Calculated properties

Task: estimate the SevenNet-l3i5 (machine-learned potential) result for GaInSc$_{2}$N$_{4}$ (#6).
Answer: cell volume V 113.4 Å³ and number of atoms in the cell 8

Task: estimate the r²SCAN result for CaMgO2 (Cmc21).
Answer: unit cell volume (Z = 20) 1018 Å³

Task: estimate the r²SCAN+rVV10 result for beta-SnS (#63).
Answer: cell volume (Z = 4) 191.2 Å³

Q: What does PBEsol give for CaP$_{2}$O$_{4}$ (#139)?
A: The conventional cell volume (14 atoms) is 164.3 Å³.

Task: estimate the GFN1-xTB (tight binding) result for Ge3Si (P-6m2).
Answer: unit-cell volume 189.6 Å³ and number of atoms in the cell 8

Task: estimate the PBEsol result for Nb2Co3Ga2 (R3m).
Answer: unit cell volume (hexagonal axes) 287.5 Å³, number of atoms in the cell 21 and volume per atom 13.69 Å³

Q: What does PBEsol give for MgLiP (#62)?
A: The volume of the conventional unit cell is 214.4 Å³ and the number of formula units Z is 4.

Q: What does r²SCAN give for Zr$_{4}$RhN$_{3}$ (#194)?
A: The conventional cell volume (16 atoms) is 218.7 Å³.

Q: What does PBE+U give for Fe$_{2}$Co$_{3}$O$_{6}$ (#58)?
A: The unit cell volume (22 atoms) is 259.2 Å³.

Task: estimate the r²SCAN-L result for AgHf (#129).
Answer: cell volume V (4 atoms) 78.24 Å³

Q: What does PBEsol give for Ga$_{2}$TeSe (#46)?
A: The unit cell volume is 386.5 Å³, the number of formula units Z is 4 and the volume per atom is 24.15 Å³.

Task: estimate the r²SCAN result for Ac3I2O10 (I4/mmm).
Answer: conventional cell volume (30 atoms) 458.1 Å³ and volume per atom 15.27 Å³